At the PBEsol level, α-Li$_3$Sb shows a unit cell volume of 154.2 Å³ and a number of atoms in the cell of 8.

According to MACE-MPA-0 (machine-learned potential), CdZnO$_2$ in R3m has a unit cell volume (hexagonal axes) of 174.8 Å³, a number of formula units Z of 3 and a volume per atom of 14.57 Å³.

According to PBE, zinc-blende SiGe has a unit cell volume of 175.6 Å³ and a number of formula units Z of 4.

At the r2SCAN+U level, LiFe(SO4)F in P1 shows a cell volume (Z = 8) of 713.0 Å³ and a volume per atom of 11.14 Å³.

According to r2SCAN+U, orthorhombic perovskite ScCrO$_3$ has a cell volume V (20 atoms) of 199.4 Å³.

According to r2SCAN, Cd$_4$SnSTe$_4$ in R$\bar{3}$m has a unit cell volume (hexagonal axes, 30 atoms) of 815.7 Å³.

At the r2SCAN level, MgCdZn$_2$O$_4$ in P$\bar{4}$2m shows a cell volume of 102.5 Å³ and a number of formula units Z of 1.

At the r2SCAN level, MoO$_3$ in Fdd2 shows a volume of the unit cell (Z = 32) of 1952 Å³.

According to r2SCAN+rVV10, 3R-MoSeS has a cell volume (hexagonal axes, 9 atoms) of 173.4 Å³.

According to PET-MAD-S 1.6+D3(BJ) (machine-learned potential), ScGe$_2$NbO$_8$ in I$\bar{4}$ has a volume of the conventional unit cell of 238.4 Å³ and a number of formula units Z of 2.

According to r2SCAN+D3(BJ), MgTl$_2$O$_2$ in R$\bar{3}$m has a unit cell volume (hexagonal axes, Z = 3) of 249.3 Å³.

According to r2SCAN0, Fr$_2$KYCl$_6$ in Fm$\bar{3}$m has a cell volume V of 1411 Å³ and a number of formula units Z of 4.

At the r2SCAN level, CsKSe in P4/nmm shows a unit cell volume of 240.4 Å³ and a number of atoms in the cell of 6.

According to HSE06, Ag$_2$SrSnSe$_4$ in I222 has a unit-cell volume (Z = 2) of 440.6 Å³ and a volume per atom of 27.54 Å³.

At the r2SCAN level, AuSnIrS$_3$ in Cmcm shows a unit cell volume (Z = 4) of 494.4 Å³ and a volume per atom of 20.60 Å³.

At the r2SCAN level, In in I4/mmm shows a unit-cell volume (2 atoms) of 52.60 Å³ and a volume per atom of 26.30 Å³.